DFT results

HSE06 predicts that a N_O-F_O pair in monoclinic zirconia (remark: F_O–N_O(+6) may not be converged) has an E_bind for (F_O-N_O)^{••••••} from F_O^{•} + N_O^{•••••} (energy released on pairing) of -0.58 eV. HSE06 gives a N_O-B_Si pair in low quartz (silica) (remark: B_Si–N_O(+2) has rearranged away from the named sites; the host may rearrange around B_Si–N_O(+2)) an E_bind for (B_Si-N_O)^{••} from B_Si^{•} + N_O^{•} (energy released on pairing) of 2.75 eV. HSE06 predicts that C on Si's site next to P on Ge's site in zinc-blende SiGe [F-43m] (an ordered alloy) (remark: C_Si–P_Ge(0) can rearrange into a lower defect; C_Si(0) can rearrange into a lower defect) has an E_bind for (C_Si-P_Ge)^{×} from C_Si^{×} + P_Ge^{•} + e⁻ (energy released on pairing) of 0.00 eV. PBE0 predicts that a Mg_Hf-La_Hf pair in monoclinic hafnium oxide [#14] (remark: the host may rearrange around La_Hf–Mg_Hf(0)) has an E_bind for (La_Hf-Mg_Hf)^{×} from La_Hf^{×} + Mg_Hf^{×} (energy released on pairing) of 1.12 eV. HSE06 predicts that a Va_Si-C_Si pair in beta-silicon nitride [#176] (remark: the host may rearrange around C_Si–v_Si(-2); C_Si–v_Si can rearrange into a lower defect; v_Si can rearrange into a lower defect) has an E_bind for EF = Ev + Eg/2 (energy released on pairing) of 1.41 eV. PBE0 predicts that a Zr_Y-Si_Y pair in bixbyite yttrium oxide has an E_bind for (Si_Y-Zr_Y)^{•••} from Si_Y^{••} + Zr_Y^{•} (energy released on pairing) of -0.24 eV, an E_bind for (Si_Y-Zr_Y)^{••} from Si_Y^{•} + Zr_Y^{•} (energy released on pairing) of -0.07 eV, an E_bind for (Si_Y-Zr_Y)^{×} from Si_Y′ + Zr_Y^{•} (energy released on pairing) of 0.57 eV, an E_bind for (Si_Y-Zr_Y)′ from Si_Y′ + Zr_Y^{×} (energy released on pairing) of 0.63 eV and an E_bind for (Si_Y-Zr_Y)′′ from Si_Y′ + Zr_Y′ (energy released on pairing) of 0.47 eV. HSE06 predicts that a Va_S-Ta_W pair in 2H-tungsten disulfide has an E_bind for (Ta_W-Va_S)′ from Ta_W′ + Va_S^{×} (energy released on pairing) of 0.07 eV. PBE0 predicts that a W_Hf-Sr_Hf pair in HfZrO4 (HZO) [#7] (atomically ordered alloy) (remark: the host may rearrange around Sr_Hf–W_Hf(+2)) has an E_bind for (Sr_Hf-W_Hf)^{••} from Sr_Hf^{×} + W_Hf^{••} (energy released on pairing) of 0.47 eV. r²SCAN gives a H_i-Sc_Al pair in wurtzite aluminum nitride [#186] an E_bind for (Sc_Al-H_i)^{•} from Sc_Al^{×} + H_i^{•} (energy released on pairing) of 0.47 eV and an E_bind for (Sc_Al-H_i)′ from Sc_Al^{×} + H_i′ (energy released on pairing) of 0.52 eV. r²SCAN gives N on O's site next to a vacancy of O in hexagonal La2O3 [P-3m1] (remark: the host may rearrange around N_O(+2); a level of N_O–v_O may be missing) an E_bind for (N_O-Va_O)^{••••} from N_O^{••} + Va_O^{••} (energy released on pairing) of -0.28 eV. HSE06 predicts that a Ge_Ga-C_O pair in beta-gallium oxide [#12] (remark: the host may rearrange around C_O–Ge_Ga(+7); C_O–Ge_Ga(+7) may not be converged; C_O(+5) may not be converged) has an E_bind for (C_O-Ge_Ga)^{•••••••} from C_O^{•••••} + Ge_Ga^{•} + h⁺ (energy released on pairing) of -0.59 eV. r²SCAN gives an Y_Ca-Y_Ca pair in CaF2 (calcium fluoride) [#225] (remark: the host may rearrange around Y_Ca–Y_Ca(-1); the host may rearrange around Y_Ca(-1)) an E_bind for (Y_Ca-Y_Ca)′ from Y_Ca′ + Y_Ca^{×} (energy released on pairing) of 1.13 eV. PBE0 gives a Ga_Mg-Ga_Mg pair in MgO (magnesium oxide) [#225] an E_bind for (Ga_Mg-Ga_Mg)^{••} from Ga_Mg^{•} + Ga_Mg^{•} (energy released on pairing) of -0.43 eV, an E_bind for (Ga_Mg-Ga_Mg)^{×} from Ga_Mg′ + Ga_Mg^{•} (energy released on pairing) of 0.42 eV and an E_bind for (Ga_Mg-Ga_Mg)′′ from Ga_Mg′ + Ga_Mg′ (energy released on pairing) of -0.12 eV. HSE06 predicts that an O_S-N_S pair in 2H-molybdenum disulfide has an E_bind for (N_S-O_S)′ from N_S′ + O_S^{×} (energy released on pairing) of 0.13 eV. HSE06 predicts that a Va_O-Va_O pair in alpha-beryllium oxide (remark: v_O–v_O(-4) may not be converged; some electrons of v_O(-4) may be the host's own; v_O(-4) has rearranged away from the named sites; v_O(-4) may not be converged; the host may rearrange around v_O(-4)) has an E_bind for n-type limit, EF = Ec (energy released on pairing) of -2.31 eV. HSE06 gives a H_i-As_Si pair in 4H-silicon carbide an E_bind for p-type limit, EF = Ev (energy released on pairing) of -0.36 eV, an E_bind for EF = Ev + Eg/2 (energy released on pairing) of 0.03 eV, an E_bind for n-type limit, EF = Ec (energy released on pairing) of 0.43 eV and an E_bind for neutral defects (energy released on pairing) of 2.37 eV. r²SCAN gives a Ti_Al-C_Al pair in alpha-alumina [#167] (remark: C_Al–Ti_Al(-3) has rearranged away from the named sites; the host may rearrange around C_Al(-3)) an E_bind for (C_Al-Ti_Al)′′′ from C_Al′′′ + Ti_Al^{×} (energy released on pairing) of 1.75 eV. HSE06 gives a Va_Sb-Si_Sb pair in zincblende gallium antimonide (remark: Si_Sb–v_Sb can rearrange into a lower defect; v_Sb can rearrange into a lower defect) an E_bind for p-type limit, EF = Ev (energy released on pairing) of 0.51 eV, an E_bind for EF = Ev + Eg/2 (energy released on pairing) of 0.33 eV and an E_bind for neutral defects (energy released on pairing) of 0.84 eV. PBE0 gives a N_O-F_O pair in rhombohedral lanthanum aluminate an E_bind for (F_O-N_O)^{•••••} from F_O^{•} + N_O^{••••} (energy released on pairing) of -0.22 eV, an E_bind for (F_O-N_O)^{••••} from F_O^{•} + N_O^{•••} (energy released on pairing) of -0.40 eV, an E_bind for (F_O-N_O)^{•} from F_O^{•} + N_O^{×} (energy released on pairing) of 0.13 eV and an E_bind for (F_O-N_O)^{×} from F_O^{•} + N_O′ (energy released on pairing) of 0.20 eV. HSE06 gives a Sn_Ga-Si_Ga pair in zincblende gallium arsenide an E_bind for p-type limit, EF = Ev (energy released on pairing) of -0.27 eV, an E_bind for EF = Ev + Eg/2 (energy released on pairing) of -0.27 eV, an E_bind for n-type limit, EF = Ec (energy released on pairing) of -0.27 eV and an E_bind for neutral defects (energy released on pairing) of -0.27 eV. HSE06 gives a F_O-C_O pair in c-indium oxide (remark: C_O–F_O(+7) may not be converged; C_O(+6) may not be converged) an E_bind for (C_O-F_O)^{•••••••} from C_O^{••••••} + F_O^{•} (energy released on pairing) of -1.83 eV. HSE06 gives a H_i-Si_Ge pair in tetragonal germanium dioxide an E_bind for (Si_Ge-H_i)^{•} from Si_Ge^{×} + H_i^{•} (energy released on pairing) of 0.14 eV. PBE0 predicts that a N_O-B_Si pair in sinoite (disilicon dinitride oxide) has an E_bind for (B_Si-N_O)^{••} from B_Si^{•} + N_O^{•} (energy released on pairing) of 1.86 eV, an E_bind for (B_Si-N_O)^{•} from B_Si^{×} + N_O^{•} (energy released on pairing) of 1.71 eV, an E_bind for (B_Si-N_O)^{×} from B_Si^{×} + N_O^{×} (energy released on pairing) of 1.11 eV, an E_bind for (B_Si-N_O)′ from B_Si′ + N_O^{×} (energy released on pairing) of 0.34 eV and an E_bind for (B_Si-N_O)′′ from B_Si′ + N_O′ (energy released on pairing) of -1.28 eV. r²SCAN predicts that a Va_O-N_O pair in hafnon (hafnium silicate) has an E_bind for (N_O-Va_O)^{•••} from N_O^{•} + Va_O^{••} (energy released on pairing) of -0.17 eV, an E_bind for (N_O-Va_O)^{••} from N_O^{×} + Va_O^{••} (energy released on pairing) of 0.48 eV, an E_bind for (N_O-Va_O)^{•} from N_O′ + Va_O^{••} (energy released on pairing) of 1.15 eV, an E_bind for (N_O-Va_O)′ from N_O′ + Va_O^{×} (energy released on pairing) of 0.31 eV and an E_bind for (N_O-Va_O)′′′ from N_O′ + Va_O′′ (energy released on pairing) of -0.48 eV.